Calculated properties

compound	symmetry	method	result
monoclinic Au1 S2 Sb1	P2₁/m	r2SCAN+rVV10	unit cell volume (8 atoms) 220.4 Å³
orthorhombic N3 O1 Ta1 Y2	Immm	HSE06 hybrid DFT	unit cell volume 188.6 Å³; number of atoms in the cell 14
hexagonal Ag1 Sb1 Sr1	P6₃/mmc	r2SCAN meta-GGA	volume of the conventional unit cell (6 atoms) 171.5 Å³
orthorhombic O1 V2 Zr1	Cmmm	DFT (PBEsol)	cell volume 104.3 Å³; number of atoms in the cell 8
cubic Au1 C1 Ti3	Pm3̄m	r2SCAN meta-GGA	volume of the unit cell (Z = 1) 72.15 Å³; volume per atom 14.43 Å³
rhombohedral C7 Pb1 Si6	R3m	r2SCAN meta-GGA	volume of the unit cell (hexagonal axes) 476.1 Å³; number of formula units Z 3
monoclinic Mg3 Se2 Te2 Zn1	C2	r2SCAN meta-GGA	cell volume (16 atoms) 459.5 Å³; volume per atom 28.72 Å³
HfNiAl	P-62m	r2SCAN meta-GGA	cell volume V 138.3 Å³; number of atoms in the cell 9; volume per atom 15.37 Å³
monoclinic Al2 S3 Se1 Tl2	C2/m	DFT (PBEsol)	volume of the unit cell (32 atoms) 889.7 Å³
ScMnSe3	Pnma	DFT (PBEsol)	conventional cell volume 396.2 Å³; number of formula units Z 4; volume per atom 19.81 Å³
Na9Sn4	Cmcm	PET-OMat-S (machine-learned potential)	unit cell volume (Z = 4) 1503 Å³
SrAgAs	P63/mmc	r2SCAN meta-GGA	cell volume (Z = 2) 149.5 Å³; volume per atom 24.91 Å³
tetragonal B2 Ni1 Ta1	I4₁/amd	r2SCAN meta-GGA	unit cell volume (32 atoms) 301.4 Å³
monoclinic Au3 Mn1 Zn1	P2₁/m	r2SCAN meta-GGA	unit cell volume (10 atoms) 163.6 Å³
orthorhombic Bi3 Cs3 Hg1 Mg2	Pmmn	r2SCAN+rVV10	cell volume V (18 atoms) 676.6 Å³
trigonal C5 Ge3 Si4	P3m1	DFT (PBEsol)	volume of the unit cell 149.5 Å³; number of formula units Z 1